Computed values

Calculations on Ti2RhAuAl2 (space group P-6m2) with r²SCAN yield a volume dependence of the magnetic moment, ∂ln m/∂ln V of 2.29 and a hydrostatic bulk modulus of 146 GPa.
With r²SCAN, we obtain for TaV2Ge6 (space group C222) a volume dependence of the magnetic moment, ∂ln m/∂ln V of 6.67 and a hydrostatic bulk modulus of 148 GPa.
Calculations on VFeNi2 (space group P4/mmm) with r²SCAN yield a volume dependence of the magnetic moment, ∂ln m/∂ln V of 1.77.
With r²SCAN, we obtain for Hf3FeAl12 (space group P4/mmm) a volume dependence of the magnetic moment, ∂ln m/∂ln V of 1.91 and a hydrostatic bulk modulus of 112 GPa.
With r²SCAN, we obtain for CoPd3 (space group R-3m) a volume dependence of the magnetic moment, ∂ln m/∂ln V of 0.12 and a hydrostatic bulk modulus of 188 GPa.
With r²SCAN, we obtain for ZrTi2Al (space group Cmcm) a volume dependence of the magnetic moment, ∂ln m/∂ln V of 9.31 and a hydrostatic bulk modulus of 101 GPa.
Calculations on V4Zn5 (space group I4/mmm) with r²SCAN yield a volume dependence of the magnetic moment, ∂ln m/∂ln V of 8.36 and a hydrostatic bulk modulus of 115 GPa.
With r²SCAN, we obtain for V5Mn4Rh (space group P4/mmm) a volume dependence of the magnetic moment, ∂ln m/∂ln V of 1.86 and a hydrostatic bulk modulus of 108 GPa.